* ThPd3 [P63/mmc], (0001) surface: RPBE Ead of C using RPBE 3.77 eV, CH₃ adsorption energy (RPBE) 1.14 eV, DFT-RPBE adsorption energy of atomic carbon minus that of CH₃ 2.63 eV
* Fe2 La1 P2 [I4/mmm], (001)-oriented surface: RPBE Ead of C using RPBE 2.62 eV, Ead of O using RPBE -1.66 eV, RPBE adsorption energy difference E_ads(C) − E_ads(O) 4.28 eV
* B2 Ni7 [C2/c], (100)-oriented surface: RPBE Ead of C using RPBE 1.01 eV, Ead of O using RPBE -0.32 eV, RPBE adsorption energy difference E_ads(C) − E_ads(O) 1.33 eV